DFT results

formula, space group, system, functional, remark, result, experiment
Se (elemental selenium), C2/m, pressure: 4 GPa, LDA, doubtful, electronic DOS in a window of about ±0.2 eV centered on the Fermi energy 0.326 states/eV per atom; average Fermi velocity 6.755 10⁵ m/s, -
Pd2AuBi, Fm-3m, -, r²SCAN, -, rigidity modulus 22.1 GPa; Young's modulus E 62.9 GPa; Poisson's ratio ν 0.42; density 14.1 g cm⁻³; bulk modulus under hydrostatic loading 132 GPa; universal anisotropy index A^U 3.8, -
Ir2Si(001) deposited on TiN(100), -, -, r2SCAN+rVV10, -, ideal work of separation 2.34 J/m2; shortest nearest-neighbour distance across the interface 1.95 Å; interfacial contact potential 2.37 eV, -
cubic GeTe(110)/Ga7Te10(01-12) junction, -, -, r2SCAN+rVV10 with HSE06 band edges, -, valence band step from the substrate to the film 0.65 eV; conduction band step from the substrate to the film -0.56 eV, -
NaCuCrS3, P2_1/m, -, r²SCAN, -, magnetisation μ0M 0.25 T; spin polarization at EF 41 %, -
ZrFePt2, P4/mmm, -, r²SCAN, -, magnetisation μ0M 0.38 T; spin polarization at EF -54 %, -
In2(PCl3)(PF6)2, R3, gap: G0W0, the Bethe-Salpeter equation (on r2SCAN's bands), -, S1 exciton binding energy (BSE) 2.499 eV; energy offset ΔE of the lowest optically bright exciton from the lowest singlet state 254 meV; offset above S1 of the lowest singlet exciton that is not optically dark 0.000 meV; total oscillator strength of the first bright excitonic transition 0.36 per nm³; first bright exciton's oscillator strength in its most strongly absorbed polarisation 0.5 per nm³; singlet–triplet exchange splitting of the lowest exciton 1043.9 meV, -
BaSrSeSO8, P3m1, -1% biaxial strain parallel to (10-10), r²SCAN, -, V/N 17.7 Å3/atom, -
MgZr4S8, C2/m, -, r²SCAN, -, optical absorption per unit volume of a small spherical particle in water between 400 and 700 nm 8.2 μm²/μm³; optical absorption per unit volume of a small spherical particle in water between 700 and 1350 nm 13 μm²/μm³, -
CuPt-ordered GaAlAs2, -, -, HSE06 + spin-orbit coupling, -, undoped Seebeck coefficient at 900 K -499 μV/K, -
Sr2CaPbS4, P2/m, -, r2SCAN+rVV10, -, calculated widest gap in the density of states around EF 2.560 eV; calculated HOMO-LUMO energy gap ΔEHL 2.560 eV, -
MgHgSe2, Pmn2_1, -, HSE06, -, calculated minimum direct band gap 1.32 eV; calculated SOC-corrected band gap 1.26 eV; calculated min. direct gap (incl. SOC) 1.26 eV, -
SnGe4C, I-4m2, at 3 GPa, LDA, -, lowest optical phonon frequency at Γ (imaginary shown as negative) 53.07 cm⁻¹, -
CaBi2F12, P-1, -, HSE06, -, clamped-ion dielectric permittivity ε(∞) 2.25; refractive index 1.50; double refraction 0.014; sub-bandgap reflectance 0.040; electronic polarizability αe 15.5 Å³ per formula unit, -
BaPt(BO3)2, R-3, temperature: 600 K, r²SCAN, -, median free path ℓ of the phonons that carry heat 25 nm; v_median of heat-carrying phonons 2.7 km s⁻¹; thermal-conductivity-weighted median phonon lifetime 7.3 ps, -
CaYAgSe3, P2_1/m, n-type conduction, r2SCAN + spin-orbit coupling, "The undoped crystal's own electrons and holes change the coefficient by 10 μV/K or more up to 10¹⁸ per cm³ at 900 K, and the second set's often at heavier doping and lower temperature too. Those values hang on the gap, and on giving electrons and holes the same relaxation time. r2SCAN usually makes a gap too narrow. HSE06 gives these bands a gap of 1.52 eV", maximum power factor divided by relaxation time at 300 K 3.9 ×10¹⁰ W/(m K² s); maximum power factor divided by relaxation time at 600 K 11 ×10¹⁰ W/(m K² s); maximum power factor divided by relaxation time at 900 K 18 ×10¹⁰ W/(m K² s), -
NaLiNi(PO4)F, P2_1/c, -, r2SCAN+U, -, phosphorus electric field gradient (Vzz) -1.25 ×10²¹ V/m²; EFG asymmetry (P) 0.62; fluorine electric field gradient (Vzz) -4.08 ×10²¹ V/m²; EFG asymmetry (F) 0.24, -
MnFe3Al4, P4/mmm, -, r²SCAN, -, electronic density of states at the Fermi level N(EF) 0.40 per eV per atom, -
Na2BeB2O5, C2/c, temperature: 300 K, r²SCAN, -, cubic-to-harmonic force ratio in percent at classical thermal displacements 14; Γ_4ph as a percentage of Γ_total for heat-carrying phonons 20; wave-like tunneling share of κL in percent 15, -
C24H20BRb (RbBPh4), I-42m, p-type conduction, r2SCAN + spin-orbit coupling, "The holes are so heavy that they may hop rather than move in bands, which the calculation assumes", maximum power factor divided by relaxation time at 300 K 6.2 ×10¹⁰ W/(m K² s); maximum power factor divided by relaxation time at 600 K 5.1 ×10¹⁰ W/(m K² s); maximum power factor divided by relaxation time at 900 K 4.6 ×10¹⁰ W/(m K² s), -
YTiBO5, C2/c, -, r²SCAN, -, mean Bader charge on yttrium atoms 2.28 e; mean Bader charge on titanium atoms 2.37 e; mean Bader charge on boron atoms 2.42 e; mean Bader charge on oxygen atoms -1.41 e, -
monoclinic double perovskite Sr2LuTaO6, -, -, r²SCAN, -, heat of formation -3.48 eV per atom, -
MgHg4S5, I-4m2, -, r2SCAN+rVV10, -, B/G 4.29; longitudinal wave speed cL 3.50 km s⁻¹; shear sound velocity 1.48 km s⁻¹; average sound speed v_avg 1.67 km s⁻¹; θ_Debye 170 K; glass limit of κ_lat 0.42 W/(m K), -
C14H8CuF4N4O4, P-1, -, r2SCAN+rVV10, -, elastic constant C44 8.5 GPa; elastic constant C55 6.5 GPa; elastic constant C66 23.7 GPa; elastic constant C14 2.6 GPa; elastic constant C15 0.8 GPa; elastic constant C16 22.8 GPa, -
YPtSn2, Cmcm, -, r²SCAN, -, mean imaginary part of the interband dielectric function from 800 to 2500 nm 29, -
Rb2NaCrI6, P-3m1, -, SevenNet-l3i5 (machine-learned potential), -, single-crystal elastic constant C44 1.43 GPa; ν_VRH 0.284, -
BS, R3m, -, HSE06+D3, -, heat of formation -0.50 eV per atom, -
rock-salt strontium monosulfide, -, -, r²SCAN, -, Tr(κL)/3 at 300 K 13.31 W/(m K); orientation-averaged phonon thermal conductivity at 300 K for isotopically pure material 13.42 W/(m K), -
CeMnAsO(1 0 1) surface, P4/nmm, terminated by Ce over MnO, r²SCAN, -, ionisation energy of the slab (vacuum level minus highest occupied level) 2.13 eV; direction-averaged surface stress (tensile positive) 0.2 N/m, -
Zn3In2O6, P1, -, HSE06, -, calculated band gap 2.46 eV, "Zn3In2O6 (lamellar, wurtzite-type ZnO slabs interspersed with InO3 lamella, R-3m): band gap = 2.6 eV"
Ba3P2Se8, P2_1/c, "Ba vacancy (VBa), Wyckoff position 4e (0.42, 0.52, 0.33), at the chemical potential limit most favorable to the defect", r2SCAN+rVV10 with HSE06 band edges, further charges may be stable, energy of formation for net charge +2 with the electron chemical potential at the VBM 1.61 eV; energy of formation for net charge 0 with the electron chemical potential at the VBM 2.16 eV; energy of formation for net charge -1 with the electron chemical potential at the VBM 2.59 eV; energy of formation for net charge -2 with the electron chemical potential at the VBM 3.27 eV, -
RbAg3SeS, C2/m, -, r²SCAN, -, S 3p orbital occupancy per atom 5.0; VBM-referenced center of mass of the occupied S 3p partial DOS -2.69 eV, -